Calculated properties

We ran r²SCAN on strontium oxide (SrO₃) (Aea2) and found that its volume of the unit cell (16 atoms) is 228.0 Å³. When ZrSnSe4 (P-1) is calculated with vdW-DF2, the volume of the conventional unit cell is 176.7 Å³, the number of atoms in the cell is 6 and the volume per atom is 29.45 Å³. We ran r²SCAN+rVV10 on cesium cadmium phosphide (CsCd₄P₃) (P4/mmm) and found that its unit-cell volume is 205.2 Å³ and its number of atoms in the cell is 8. We ran r²SCAN on calcium gadolinium ruthenium oxide (Ca₂GdRuO₆) (Pc) and found that its unit cell volume (20 atoms) is 255.4 Å³. We ran PET-OMAD-S+D3(BJ) (machine-learned potential) on zinc indium telluride (Zn₅In₂Te₈) (I4̄m2) and found that its cell volume is 867.0 Å³, its number of atoms in the cell is 30 and its volume per atom is 28.90 Å³. When gold gallium silicide (Au₂GaSi₂) (P3̄m1) is calculated with r²SCAN, the cell volume V is 1570 Å³ and the number of atoms in the cell is 80. When lithium calcium magnesium oxide (Li₂Ca₂Mg₂O₅) (P3̄m1) is calculated with MACE-MPA-0 (machine-learned potential), the cell volume is 120.7 Å³ and the number of atoms in the cell is 11. We ran HSE06 on intermetallic TaHf₂W₃ (P4/mmm) and found that its cell volume V is 107.1 Å³ and its number of atoms in the cell is 6. We ran r²SCAN on In₂SeBr₂Cl₂ (Fmmm) and found that its volume of the conventional unit cell (28 atoms) is 915.2 Å³. When K₂Mn(SO₄)₂·2H₂O (P1̄) is calculated with revPBE (remark: it relaxed far from the starting structure), the unit-cell volume (38 atoms) is 545.3 Å³ and the volume per atom is 14.35 Å³. When intermetallic Sc₃Ag₂In (P4/mmm) is calculated with PBEsol, the unit cell volume (6 atoms) is 120.9 Å³. We ran MACE-MPA-0 (machine-learned potential) on Sr6Ir3Zn2Cd (Cm) and found that its unit cell volume is 816.9 Å³ and its number of formula units Z is 2. We ran optB88-vdW on Ti₄SbN₂S (P6̄m2) and found that its unit cell volume is 107.6 Å³ and its number of formula units Z is 1. When lanthanum iodide (LaI₃) (P6̄2m) is calculated with PBEsol, the volume of the conventional unit cell is 1172 Å³ and the number of atoms in the cell is 20. We ran GFN1-xTB (tight binding) on wurtzite BP (P63mc) and found that its cell volume V is 47.93 Å³ and its number of formula units Z is 2. We ran PBEsol on In₂GeSiO₇ (Cm) and found that its cell volume V is 274.5 Å³ and its number of formula units Z is 2. When barium calcium niobium boride (BaCaNb₂B₈) (Immm) is calculated with AM05, the volume of the conventional unit cell (24 atoms) is 265.4 Å³. When copper tungsten oxide (Cu₄WO₅) (P4̄2m) is calculated with r²SCAN, the unit cell volume is 128.4 Å³ and the number of formula units Z is 1. We ran r²SCAN on Y7ScO12 (C2/c) and found that its conventional cell volume is 1162 Å³ and its number of atoms in the cell is 80. We ran r²SCAN on gadolinium iridium beryllium boride (GdIr₃BeB) (P6₃/mmc) and found that its unit cell volume (12 atoms) is 164.8 Å³ and its volume per atom is 13.73 Å³. We ran r²SCAN on magnesium palladium phosphide (Mg₅Pd₆P) (Cmmm) and found that its unit cell volume (Z = 2) is 368.4 Å³ and its volume per atom is 15.35 Å³. We ran r²SCAN on NbNi3 (P21/m) and found that its unit cell volume (Z = 4) is 192.7 Å³. When potassium lithium sulfide (K₇LiS₄) (P4̄3m) is calculated with LDA, the conventional cell volume is 349.9 Å³ and the number of formula units Z is 1. When potassium magnesium rhodium hydride (KMgRhH₆) (F4̄3m) is calculated with r²SCAN, the unit cell volume is 374.5 Å³ and the number of formula units Z is 4.